When Mg1 Ni4 Sn3 Y2 (P$\bar{4}$m2) is calculated with DFT (r2SCAN), the imaginary part of the interband dielectric function at 3 eV is 10 and the imaginary part of the interband dielectric function at 5 eV is 8.4. When Al3 Y2 Zn1 (P6$_{3}$/mmc) is calculated with DFT (r2SCAN), the imaginary part of the interband dielectric function at 0.5 eV is 59, the imaginary part of the interband dielectric function at 0.75 eV is 46, the imaginary part of the interband dielectric function at 1 eV is 30, the imaginary part of the interband dielectric function at 1.25 eV is 19, the imaginary part of the interband dielectric function at 1.5 eV is 17 and the imaginary part of the interband dielectric function at 2 eV is 21. When Ca9Bi3N2 (P-3m1) is calculated with r2SCAN+rVV10, the imaginary part of the interband dielectric function at 3 eV is 11 and the imaginary part of the interband dielectric function at 5 eV is 8.0. When Cu2 In1 Th1 (P6$_{3}$/mmc) is calculated with DFT (r2SCAN), the imaginary part of the interband dielectric function at 3 eV is 12 and the imaginary part of the interband dielectric function at 5 eV is 9.4. We ran r2SCAN+rVV10 on Ca2 Ge2 La1 Zn2 (R$\bar{3}$m) and found that its imaginary part of the interband dielectric function at 3 eV is 9.1 and its imaginary part of the interband dielectric function at 5 eV is 7.4. We ran DFT (r2SCAN) on Fe1 Ni1 P1 (I$\bar{4}$m2) and found that its imaginary part of the interband dielectric function at 0.5 eV is 40, its imaginary part of the interband dielectric function at 0.75 eV is 55, its imaginary part of the interband dielectric function at 1 eV is 43, its imaginary part of the interband dielectric function at 1.25 eV is 32, its imaginary part of the interband dielectric function at 1.5 eV is 30 and its imaginary part of the interband dielectric function at 2 eV is 21. We ran DFT (r2SCAN) on As2 Ca1 Pd4 (Cmmm) and found that its imaginary part of the interband dielectric function at 0.5 eV is 68, its imaginary part of the interband dielectric function at 0.75 eV is 46, its imaginary part of the interband dielectric function at 1 eV is 30, its imaginary part of the interband dielectric function at 1.25 eV is 23, its imaginary part of the interband dielectric function at 1.5 eV is 17 and its imaginary part of the interband dielectric function at 2 eV is 13. When Pd3 Ti1 (P6$_{3}$/mmc) is calculated with DFT (r2SCAN), the imaginary part of the interband dielectric function at 3 eV is 26 and the imaginary part of the interband dielectric function at 5 eV is 6.5. When alpha-ThNi$_{2}$P$_{2}$ is calculated with DFT (r2SCAN), the imaginary part of the interband dielectric function at 3 eV is 12 and the imaginary part of the interband dielectric function at 5 eV is 8.6. When Ga2 Ir3 Mg3 (Immm) is calculated with DFT (r2SCAN), the imaginary part of the interband dielectric function at 3 eV is 12 and the imaginary part of the interband dielectric function at 5 eV is 8.1. We ran DFT (r2SCAN) on Ag3 Ca4 Cu1 (Pmm2) and found that its imaginary part of the interband dielectric function at 0.5 eV is 37, its imaginary part of the interband dielectric function at 0.75 eV is 44, its imaginary part of the interband dielectric function at 1 eV is 24, its imaginary part of the interband dielectric function at 1.25 eV is 16, its imaginary part of the interband dielectric function at 1.5 eV is 13 and its imaginary part of the interband dielectric function at 2 eV is 9.6. We ran DFT (r2SCAN) on NbPd4Cu (C2/m) and found that its imaginary part of the interband dielectric function at 0.5 eV is 47, its imaginary part of the interband dielectric function at 0.75 eV is 36, its imaginary part of the interband dielectric function at 1 eV is 35, its imaginary part of the interband dielectric function at 1.25 eV is 34, its imaginary part of the interband dielectric function at 1.5 eV is 33 and its imaginary part of the interband dielectric function at 2 eV is 29. We ran r2SCAN+rVV10 on Ba3 Bi1 Rh1 (Pm$\bar{3}$m) and found that its imaginary part of the interband dielectric function at 0.5 eV is 12, its imaginary part of the interband dielectric function at 0.75 eV is 12, its imaginary part of the interband dielectric function at 1 eV is 12, its imaginary part of the interband dielectric function at 1.25 eV is 14, its imaginary part of the interband dielectric function at 1.5 eV is 19 and its imaginary part of the interband dielectric function at 2 eV is 13. When Rh8 Sn2 Ti1 (Immm) is calculated with DFT (r2SCAN), the imaginary part of the interband dielectric function at 3 eV is 20 and the imaginary part of the interband dielectric function at 5 eV is 6.8. When Ir5 Ti4 W1 (P4/mmm) is calculated with DFT (r2SCAN), the imaginary part of the interband dielectric function at 0.5 eV is 26, the imaginary part of the interband dielectric function at 0.75 eV is 15, the imaginary part of the interband dielectric function at 1 eV is 9.4, the imaginary part of the interband dielectric function at 1.25 eV is 10, the imaginary part of the interband dielectric function at 1.5 eV is 14 and the imaginary part of the interband dielectric function at 2 eV is 29. When Ge2 Ir1 Sr1 (Cmcm) is calculated with DFT (r2SCAN), the imaginary part of the interband dielectric function at 0.5 eV is 36, the imaginary part of the interband dielectric function at 0.75 eV is 30, the imaginary part of the interband dielectric function at 1 eV is 21, the imaginary part of the interband dielectric function at 1.25 eV is 18, the imaginary part of the interband dielectric function at 1.5 eV is 13 and the imaginary part of the interband dielectric function at 2 eV is 11. When NdCu2Si2 (I4/mmm) is calculated with DFT (r2SCAN), the imaginary part of the interband dielectric function at 0.5 eV is 14, the imaginary part of the interband dielectric function at 0.75 eV is 14, the imaginary part of the interband dielectric function at 1 eV is 12, the imaginary part of the interband dielectric function at 1.25 eV is 15, the imaginary part of the interband dielectric function at 1.5 eV is 20 and the imaginary part of the interband dielectric function at 2 eV is 19. We ran DFT (r2SCAN) on La3 N1 Pd1 (Pnma) and found that its imaginary part of the interband dielectric function at 0.5 eV is 59, its imaginary part of the interband dielectric function at 0.75 eV is 36, its imaginary part of the interband dielectric function at 1 eV is 31, its imaginary part of the interband dielectric function at 1.25 eV is 22, its imaginary part of the interband dielectric function at 1.5 eV is 15 and its imaginary part of the interband dielectric function at 2 eV is 11. When Mo2 V1 W1 (P4/mmm) is calculated with DFT (r2SCAN), the imaginary part of the interband dielectric function at 0.5 eV is 24, the imaginary part of the interband dielectric function at 0.75 eV is 26, the imaginary part of the interband dielectric function at 1 eV is 35, the imaginary part of the interband dielectric function at 1.25 eV is 36, the imaginary part of the interband dielectric function at 1.5 eV is 33 and the imaginary part of the interband dielectric function at 2 eV is 25. We ran r2SCAN+rVV10 on Ba1 Bi2 Rh2 (P2$_{1}$/m) and found that its imaginary part of the interband dielectric function at 3 eV is 6.7 and its imaginary part of the interband dielectric function at 5 eV is 8.4. We ran DFT (r2SCAN) on Al1 Cu6 (R$\bar{3}$) and found that its imaginary part of the interband dielectric function at 0.5 eV is 67, its imaginary part of the interband dielectric function at 0.75 eV is 28, its imaginary part of the interband dielectric function at 1 eV is 15, its imaginary part of the interband dielectric function at 1.25 eV is 9.0, its imaginary part of the interband dielectric function at 1.5 eV is 5.7 and its imaginary part of the interband dielectric function at 2 eV is 5.1. When H7 Mg1 Nd1 Ni4 (F$\bar{4}$3m) is calculated with DFT (r2SCAN), the imaginary part of the interband dielectric function at 0.75 eV is 22, the imaginary part of the interband dielectric function at 1.25 eV is 11, the imaginary part of the interband dielectric function at 1.5 eV is 18 and the imaginary part of the interband dielectric function at 2 eV is 11. When As2 Ga1 Ni7 Sb2 (I4/mmm) is calculated with DFT (r2SCAN), the imaginary part of the interband dielectric function at 3 eV is 11 and the imaginary part of the interband dielectric function at 5 eV is 7.0. When Al2 Ir2 Mn1 Ni1 V2 (P$\bar{4}$m2) is calculated with DFT (r2SCAN), the imaginary part of the interband dielectric function at 3 eV is 18 and the imaginary part of the interband dielectric function at 5 eV is 9.6. When Ga3 Rh2 Sc1 (Cmcm) is calculated with DFT (r2SCAN), the imaginary part of the interband dielectric function at 0.5 eV is 42, the imaginary part of the interband dielectric function at 0.75 eV is 43, the imaginary part of the interband dielectric function at 1 eV is 40, the imaginary part of the interband dielectric function at 1.25 eV is 28, the imaginary part of the interband dielectric function at 1.5 eV is 24 and the imaginary part of the interband dielectric function at 2 eV is 14. We ran DFT (r2SCAN) on Ca2 Ru1 Zn3 (R$\bar{3}$m) and found that its imaginary part of the interband dielectric function at 3 eV is 11 and its imaginary part of the interband dielectric function at 5 eV is 3.4. We ran DFT (r2SCAN) on Fe1 H1 P1 Sc1 (P4/nmm) and found that its imaginary part of the interband dielectric function at 3 eV is 7.8 and its imaginary part of the interband dielectric function at 5 eV is 7.9. We ran DFT (r2SCAN) on Li6 Pb5 Sr3 (Immm) and found that its imaginary part of the interband dielectric function at 3 eV is 12 and its imaginary part of the interband dielectric function at 5 eV is 4.0. We ran DFT (r2SCAN) on Ir2 La1 Rh4 (I4/mmm) and found that its imaginary part of the interband dielectric function at 3 eV is 18 and its imaginary part of the interband dielectric function at 5 eV is 9.0. When Nb3 Ni1 Ru2 (Cmmm) is calculated with DFT (r2SCAN), the imaginary part of the interband dielectric function at 0.5 eV is 102, the imaginary part of the interband dielectric function at 0.75 eV is 71, the imaginary part of the interband dielectric function at 1 eV is 54, the imaginary part of the interband dielectric function at 1.25 eV is 43, the imaginary part of the interband dielectric function at 1.5 eV is 36 and the imaginary part of the interband dielectric function at 2 eV is 30. We ran DFT (r2SCAN) on Ge1 Hf1 Rh4 Zn2 (P4/mmm) and found that its imaginary part of the interband dielectric function at 3 eV is 17 and its imaginary part of the interband dielectric function at 5 eV is 11. When Zr8Co2Rh (C2/m) is calculated with DFT (r2SCAN), the imaginary part of the interband dielectric function at 0.5 eV is 66, the imaginary part of the interband dielectric function at 0.75 eV is 59, the imaginary part of the interband dielectric function at 1 eV is 46, the imaginary part of the interband dielectric function at 1.25 eV is 39, the imaginary part of the interband dielectric function at 1.5 eV is 34 and the imaginary part of the interband dielectric function at 2 eV is 24.